DFT results

Task: estimate the DFT (r2SCAN) result for SrPdGa4 (#63).
Answer: elastic constant (C11) 122 GPa, elastic constant (C12) 34.5 GPa, elastic constant (C13) 57.0 GPa, elastic constant (C22) 119 GPa, elastic constant (C23) 34.9 GPa and elastic constant (C33) 98.0 GPa

Task: estimate the r²SCAN+rVV10 result for CrGeSe3 (#11).
Answer: elastic constant (C46) -3.8 GPa

Task: estimate the r²SCAN+rVV10 result for C22H24O6S2 (P-1).
Answer: elastic constant (C44) 5.2 GPa, elastic constant (C55) 6.3 GPa, elastic constant (C66) 7.4 GPa, elastic constant (C14) -1.9 GPa, elastic constant (C15) -0.4 GPa and elastic constant (C16) -1.0 GPa

Q: What does DFT (r2SCAN) give for Ti3CSe3 (#11)?
A: The elastic constant (C46) is -1.0 GPa.

Task: estimate the r²SCAN+rVV10 result for C12H11Br2NO2 (#2).
Answer: elastic constant (C11) 16.7 GPa, elastic constant (C12) 5.9 GPa, elastic constant (C13) 12.5 GPa, elastic constant (C22) 29.4 GPa, elastic constant (C23) 8.1 GPa and elastic constant (C33) 33.4 GPa

Q: What does DFT (r2SCAN) give for Cu2InAlSe2S2 (P1)?
A: The elastic constant (C44) is 41.1 GPa, the elastic constant (C55) is 41.1 GPa, the elastic constant (C66) is 38.9 GPa, the elastic constant (C14) is 0.0 GPa, the elastic constant (C15) is 0.3 GPa and the elastic constant (C16) is 0.5 GPa.

Q: What does DFT (r2SCAN) give for Ba3B6O11(OH)2 (Pc)?
A: The elastic constant (C11) is 196 GPa, the elastic constant (C12) is 52.6 GPa, the elastic constant (C13) is 52.8 GPa, the elastic constant (C22) is 135 GPa, the elastic constant (C23) is 49.4 GPa and the elastic constant (C33) is 108 GPa.

Task: estimate the DFT (r2SCAN) result for Cs2Cu3TiF12 (#14).
Answer: elastic constant (C44) 18.0 GPa, elastic constant (C55) 20.0 GPa, elastic constant (C66) 20.2 GPa, elastic constant (C15) -3.1 GPa, elastic constant (C25) -7.4 GPa and elastic constant (C35) -9.1 GPa

Task: estimate the DFT (r2SCAN) result for Na10Be4Si4O17 (#215).
Answer: elastic constant (C11) 135 GPa, elastic constant (C12) 46.3 GPa and elastic constant (C44) 36.1 GPa

Q: What does r²SCAN+rVV10 give for Ca5Sn2As6 (#55)?
A: The elastic constant (C44) is 25.3 GPa, the elastic constant (C55) is 24.5 GPa and the elastic constant (C66) is 39.2 GPa.

Q: What does DFT (r2SCAN) give for Sc5TiC4 (C2/m)?
A: The elastic constant (C46) is -3.6 GPa.

Task: estimate the r²SCAN+rVV10 result for LiRaAs (#194).
Answer: elastic constant (C11) 73.6 GPa, elastic constant (C12) 16.0 GPa, elastic constant (C13) 22.5 GPa, elastic constant (C33) 63.7 GPa and elastic constant (C44) 29.5 GPa

Task: estimate the DFT (r2SCAN) result for TiRh5As (#123).
Answer: elastic constant (C11) 353 GPa, elastic constant (C12) 163 GPa, elastic constant (C13) 177 GPa, elastic constant (C33) 307 GPa, elastic constant (C44) 123 GPa and elastic constant (C66) 151 GPa

Q: What does r²SCAN+rVV10 give for GeSbP (#6)?
A: The elastic constant (C44) is 24.3 GPa, the elastic constant (C55) is 19.0 GPa, the elastic constant (C66) is 27.6 GPa, the elastic constant (C15) is 10.5 GPa, the elastic constant (C25) is -1.9 GPa and the elastic constant (C35) is 3.9 GPa.

Q: What does r²SCAN+rVV10 give for C3H9SBr (P21/m)?
A: The elastic constant (C11) is 22.6 GPa, the elastic constant (C12) is 9.4 GPa, the elastic constant (C13) is 6.6 GPa, the elastic constant (C22) is 23.3 GPa, the elastic constant (C23) is 12.2 GPa and the elastic constant (C33) is 18.2 GPa.

Q: What does DFT (r2SCAN) give for Li3NbO4 (#12)?
A: The elastic constant (C11) is 163 GPa, the elastic constant (C12) is 14.9 GPa, the elastic constant (C13) is 53.1 GPa, the elastic constant (C22) is 339 GPa, the elastic constant (C23) is 55.0 GPa and the elastic constant (C33) is 220 GPa.

Task: estimate the r²SCAN+rVV10 result for Ba8Te4Se3S (#166).
Answer: elastic constant (C11) 62.9 GPa, elastic constant (C12) 19.8 GPa, elastic constant (C13) 27.3 GPa, elastic constant (C33) 55.4 GPa, elastic constant (C44) 30.1 GPa and elastic constant (C14) -10.9 GPa

Task: estimate the DFT (r2SCAN) result for BaGa2AlSi (#44).
Answer: elastic constant (C11) 94.9 GPa, elastic constant (C12) 41.8 GPa, elastic constant (C13) 43.7 GPa, elastic constant (C22) 93.3 GPa, elastic constant (C23) 35.9 GPa and elastic constant (C33) 98.9 GPa

Q: What does DFT (r2SCAN) give for La3Au2Si4 (#12)?
A: The elastic constant (C11) is 161 GPa, the elastic constant (C12) is 62.2 GPa, the elastic constant (C13) is 55.1 GPa, the elastic constant (C22) is 174 GPa, the elastic constant (C23) is 64.5 GPa and the elastic constant (C33) is 173 GPa.

Q: What does DFT (r2SCAN) give for YRh4Ge6 (I-42m)?
A: The elastic constant (C11) is 251 GPa, the elastic constant (C12) is 82.9 GPa, the elastic constant (C13) is 97.2 GPa, the elastic constant (C33) is 269 GPa, the elastic constant (C44) is 67.9 GPa and the elastic constant (C66) is 34.0 GPa.

Task: estimate the DFT (r2SCAN) result for Ca2Ag2Sn (#15).
Answer: elastic constant (C11) 81.7 GPa, elastic constant (C12) 36.3 GPa, elastic constant (C13) 43.6 GPa, elastic constant (C22) 67.8 GPa, elastic constant (C23) 40.8 GPa and elastic constant (C33) 72.2 GPa

Q: What does r²SCAN+rVV10 give for RbSbS2 (#2)?
A: The elastic constant (C44) is 9.7 GPa, the elastic constant (C55) is 11.4 GPa, the elastic constant (C66) is 11.2 GPa, the elastic constant (C14) is -0.8 GPa, the elastic constant (C15) is 1.8 GPa and the elastic constant (C16) is 2.8 GPa.

Q: What does r²SCAN+rVV10 give for Ba2Mg2P3 (C2/m)?
A: The elastic constant (C44) is 34.8 GPa, the elastic constant (C55) is 35.7 GPa, the elastic constant (C66) is 32.1 GPa, the elastic constant (C15) is -4.9 GPa, the elastic constant (C25) is 4.8 GPa and the elastic constant (C35) is -0.6 GPa.

Task: estimate the r²SCAN+U result for ZrVSi2O7 (#5).
Answer: elastic constant (C44) 98.1 GPa, elastic constant (C55) 94.8 GPa, elastic constant (C66) 68.4 GPa, elastic constant (C15) -13.9 GPa, elastic constant (C25) 36.5 GPa and elastic constant (C35) 16.1 GPa

Task: estimate the DFT (r2SCAN) result for ordered Ba0.25Sr0.75Al2 (#160).
Answer: elastic constant (C11) 99.9 GPa, elastic constant (C12) 24.5 GPa, elastic constant (C13) 23.7 GPa, elastic constant (C33) 99.9 GPa, elastic constant (C44) 36.5 GPa and elastic constant (C14) -1.2 GPa

Task: estimate the r²SCAN+rVV10 result for SrCa2Te3 (#164).
Answer: elastic constant (C11) 71.9 GPa, elastic constant (C12) 20.3 GPa, elastic constant (C13) 27.2 GPa, elastic constant (C33) 65.7 GPa, elastic constant (C44) 33.2 GPa and elastic constant (C14) 9.8 GPa

Task: estimate the DFT (r2SCAN) result for ZrMo (Imma).
Answer: elastic constant (C11) 269 GPa, elastic constant (C12) 103 GPa, elastic constant (C13) 81.8 GPa, elastic constant (C22) 208 GPa, elastic constant (C23) 118 GPa and elastic constant (C33) 230 GPa

Task: estimate the r²SCAN+rVV10 result for BiGaTe (Pm).
Answer: elastic constant (C44) 7.3 GPa, elastic constant (C55) 4.7 GPa, elastic constant (C66) 21.1 GPa, elastic constant (C15) 1.9 GPa, elastic constant (C25) -2.6 GPa and elastic constant (C35) -0.7 GPa

Q: What does DFT (r2SCAN) give for Rb4B9S9 (P-1)?
A: The elastic constant (C24) is 0.8 GPa, the elastic constant (C25) is 0.1 GPa, the elastic constant (C26) is 4.8 GPa, the elastic constant (C34) is 3.4 GPa, the elastic constant (C35) is 2.1 GPa and the elastic constant (C36) is -0.7 GPa.

Q: What does DFT (r2SCAN) give for SmZrF7 (#14)?
A: The elastic constant (C11) is 87.4 GPa, the elastic constant (C12) is 22.0 GPa, the elastic constant (C13) is 36.7 GPa, the elastic constant (C22) is 60.9 GPa, the elastic constant (C23) is 37.8 GPa and the elastic constant (C33) is 89.1 GPa.

Q: What does r²SCAN+rVV10 give for YAsTe (#62)?
A: The elastic constant (C11) is 127 GPa, the elastic constant (C12) is 55.2 GPa, the elastic constant (C13) is 38.4 GPa, the elastic constant (C22) is 132 GPa, the elastic constant (C23) is 37.3 GPa and the elastic constant (C33) is 125 GPa.

Task: estimate the DFT (r2SCAN) result for MoRh3Zn2 (#123).
Answer: elastic constant (C11) 362 GPa, elastic constant (C12) 128 GPa, elastic constant (C13) 193 GPa, elastic constant (C33) 254 GPa, elastic constant (C44) 138 GPa and elastic constant (C66) 98.3 GPa